DFT results

Calculations on Sr₂FeAgO₆ (R3̄) with PBEsol yield a lowest Γ-point phonon frequency excluding acoustic modes (imaginary reported as negative) of 32.33 cm⁻¹. With r²SCAN, we obtain for Cu₃Zn₂O₅ (C2/m) a magnetic moment of 0.00 μB/atom. With MACE-MPA-0 (machine-learned potential), we obtain for V₂Pt₆B (Fm3̄m) an E_f of -0.26 eV/atom. Calculations on W on Nb's site in InNbO4 (P2/c) with DD-RSH-CAM yield a (-2/-3) defect level above the top of the valence band of 5.89 eV and a (-2/-3) defect level below the bottom of the conduction band of 0.06 eV. With r²SCAN, we obtain for beryllium in silver at 650 K a segregation free energy at grain boundaries (ΔF_seg) of -0.591 eV, a ΔE_seg (deepest site) of -0.863 eV and a misfit volume ΔV of -7.07 Å^3. Calculations on the (10-10) surface of Pd6SiSb2 (P-62m) (12.1 Å film) with LDA yield a theoretical band gap of 0.00 eV. Calculations on Ni₃Sn₂ (Pnma) with anisotropic Eliashberg theory in r²SCAN yield a T_c (anisotropic Eliashberg, r2SCAN) of 0.0 K. Calculations on CaBi₂S₄ (C2/m) with SevenNet-0 (machine-learned potential) yield a mean atomic volume of 28.7 Å^3/atom. With r²SCAN, we obtain for the (001) facet of ε-Cu₃Sn (Pmmn) (Sn termination above Cu) a half the trace of the surface stress tensor (tensile positive) of 2.6 N/m. With r²SCAN, we obtain for Y₂NbIr₄Si₃ (P4̄m2) an E_f of -1.06 eV/atom. With r²SCAN with HSE06 band edges, we obtain for Ni2Ge on O-terminated diamond(001) (remark: this method failed its lab check) an n-SBH of 3.00 eV and a p-SBH of 2.29 eV. With r²SCAN, we obtain for HfPdAu2 (Pmmn) a free-carrier plasma energy without interband screening of 4.54 eV, a smallest eigenvalue of the unscreened plasma frequency tensor of 3.52 eV, an energy of the lowest plasmon mode of 11.11 eV, a solar absorptivity of the opaque material of 47 %, a luminous transmittance of a 10 nm thick film of 34 % and a width of the energy range where the principal components of Re ε differ in sign of 0.00 eV. Calculations on CsMn2PuCl8 (R-3) with r²SCAN+U+rVV10 yield a density-of-states mass of conduction electrons of 29 mₑ, an effective DOS N_c (T = 300 K) of 4e+21 per cm³, an energy separation to the next conduction band of the same spin of 0.00 eV, a m_dh* of 23 mₑ, a VB effective density of states at 300 K of 2.8e+21 per cm³ and a splitting between the top valence band and the next same-spin band of 0.23 eV. With r²SCAN+rVV10, we obtain for Sr₂Ca₂Mg (I4/mmm) a crystallographic density D_x of 2.17 g/cm³, an energy above the convex hull of competing phases of 32 meV per atom, a crystal binding energy relative to isolated atoms of 2.03 eV/atom and a density of states at the Fermi level of 1.22 per eV per atom. Calculations on Ca₃PdSi₃ (C2/m) with r²SCAN yield an absorptive part ε_2 of the interband dielectric function averaged from 800 to 2500 nm of 15. Calculations on Co₈SnGe (C2/m) with PBEsol yield an incompressibility of 162 GPa. With r²SCAN+rVV10, we obtain for Ag(111) deposited on La₂SiO₅(1̄01) (remark: this method failed a lab check: a work of adhesion's change between two substrates) an interfacial cleavage energy of 0.71 J/m2, a work of adhesion (capped at twice the metal surface energy) of 0.71 J/m2 and a θ_c of 115 deg. With r²SCAN+rVV10, we obtain for K₃NpCl₆ (R3̄) an E above hull of 64 meV per atom, a crystal binding energy relative to isolated atoms of 3.91 eV/atom, a crystallographic density D_x of 2.80 g/cm³ and a formation energy with SOC of -2.331 eV/atom. With r²SCAN, we obtain for V3W5 (Im-3m) an E_f of -0.09 eV/atom. With LDA, we obtain for W₃Ta (Pm3̄n) an E_f of 0.12 eV/atom. With r²SCAN+U+rVV10, we obtain for Tl2CrCl5 (P4/mmm) a splitting between the top valence band and the next same-spin band of 0.07 eV. With r²SCAN+SOC, we obtain for free carriers (electrons) in Sr₂PO₃N (Pnma) a maximum power factor per unit relaxation time (PF/τ) at 300 K of 2.9 ×10¹⁰ W/(m K² s). With r²SCAN, we obtain for Cu₂HfIn (P6₃/mmc) a C11 of 219 GPa, a C12 of 109 GPa, a C13 of 81.6 GPa, a C33 of 223 GPa and a C44 of 64.5 GPa. Calculations on the (041) surface of YWB4 (Pbam) with r²SCAN+rVV10 yield an E_vac − E_F of 4.14 eV.